Simulation summary

YScSe3 [R3] | r²SCAN+rVV10 | mean on-site force constant Φii of Y 129 N/m | mean on-site force constant Φii of Sc 113 N/m | mean on-site force constant Φii of Se 101 N/m
cobalt(II) metaphosphate [C2/c] | r²SCAN+U | mean on-site force constant Φii of Co 174 N/m | mean on-site force constant Φii of P 1032 N/m | mean on-site force constant Φii of O 395 N/m
C3H6LiO7P [P-1] | r²SCAN+rVV10 | mean on-site force constant Φii of Li 79 N/m | mean on-site force constant Φii of H 232 N/m | mean on-site force constant Φii of C 843 N/m | mean on-site force constant Φii of P 1056 N/m | mean on-site force constant Φii of O 460 N/m
Rb2SnO2 [P212121] | DFT-r2SCAN | mean on-site force constant Φii of Rb 37 N/m | mean on-site force constant Φii of Sn 261 N/m | mean on-site force constant Φii of O 131 N/m
Ca4SbNTe [Cmcm] | r²SCAN+rVV10 | mean on-site force constant Φii of Ca 87 N/m | mean on-site force constant Φii of Sb 79 N/m | mean on-site force constant Φii of N 129 N/m | mean on-site force constant Φii of Te 67 N/m
AuInSe2 [I-42m] | r²SCAN+rVV10 | mean on-site force constant Φii of Au 122 N/m | mean on-site force constant Φii of In 118 N/m | mean on-site force constant Φii of Se 130 N/m
Hf(SO4)2·4H2O [Fddd] | r²SCAN+rVV10 | mean on-site force constant Φii of Hf 395 N/m | mean on-site force constant Φii of H 249 N/m | mean on-site force constant Φii of S 1250 N/m | mean on-site force constant Φii of O 448 N/m
Sn2H3CPO3Cl2 [P-1] | r²SCAN+rVV10 | mean on-site force constant Φii of Sn 122 N/m | mean on-site force constant Φii of H 220 N/m | mean on-site force constant Φii of C 779 N/m | mean on-site force constant Φii of P 918 N/m | mean on-site force constant Φii of O 312 N/m | mean on-site force constant Φii of Cl 51 N/m
ReAlGe [I4mm] | DFT-r2SCAN | mean on-site force constant Φii of Re 287 N/m | mean on-site force constant Φii of Al 171 N/m | mean on-site force constant Φii of Ge 194 N/m
YSc2In3Se6 [C2/m] | r²SCAN+rVV10 | mean on-site force constant Φii of Y 124 N/m | mean on-site force constant Φii of Sc 104 N/m | mean on-site force constant Φii of In 21 N/m | mean on-site force constant Φii of Se 82 N/m
CoNb3S6 [P6322] | DFT-r2SCAN | mean on-site force constant Φii of Co 90 N/m | mean on-site force constant Φii of Nb 283 N/m | mean on-site force constant Φii of S 183 N/m
LaIrGe [I41md] | DFT-r2SCAN | mean on-site force constant Φii of La 75 N/m | mean on-site force constant Φii of Ir 131 N/m | mean on-site force constant Φii of Ge 154 N/m
NaErGeO4 [Pnma] | DFT-r2SCAN | mean on-site force constant Φii of Na 63 N/m | mean on-site force constant Φii of Er 251 N/m | mean on-site force constant Φii of Ge 595 N/m | mean on-site force constant Φii of O 233 N/m
Zn2SnO4 [Cmmm] | DFT-r2SCAN | mean on-site force constant Φii of Zn 181 N/m | mean on-site force constant Φii of Sn 400 N/m | mean on-site force constant Φii of O 217 N/m
MgTi3N [Pm-3m] | DFT-r2SCAN | mean on-site force constant Φii of Mg 119 N/m | mean on-site force constant Φii of Ti 167 N/m | mean on-site force constant Φii of N 226 N/m
PaS2I [Pmmn] | r²SCAN+rVV10 | mean on-site force constant Φii of Pa 224 N/m | mean on-site force constant Φii of S 115 N/m | mean on-site force constant Φii of I 62 N/m
C49 hafnium disilicide | DFT-r2SCAN | mean on-site force constant Φii of Hf 227 N/m | mean on-site force constant Φii of Si 159 N/m
Mg2Ni2Ta2O9 [P-3c1] | r²SCAN+U | mean on-site force constant Φii of Mg 173 N/m | mean on-site force constant Φii of Ni 178 N/m | mean on-site force constant Φii of Ta 568 N/m | mean on-site force constant Φii of O 230 N/m
lanthanum oxide bromide [P4/nmm] | DFT-r2SCAN | mean on-site force constant Φii of La 177 N/m | mean on-site force constant Φii of O 135 N/m | mean on-site force constant Φii of Br 51 N/m
apatite-type Ba2La3Si3O12F | DFT-r2SCAN | mean on-site force constant Φii of Ba 119 N/m | mean on-site force constant Φii of La 184 N/m | mean on-site force constant Φii of Si 726 N/m | mean on-site force constant Φii of O 250 N/m | mean on-site force constant Φii of F 61 N/m
scandium orthovanadate [P2/c] | DFT-r2SCAN | mean on-site force constant Φii of Sc 193 N/m | mean on-site force constant Φii of V 530 N/m | mean on-site force constant Φii of O 233 N/m
emplectite (BiCuS2) | r²SCAN+rVV10 | mean on-site force constant Φii of Bi 113 N/m | mean on-site force constant Φii of Cu 63 N/m | mean on-site force constant Φii of S 116 N/m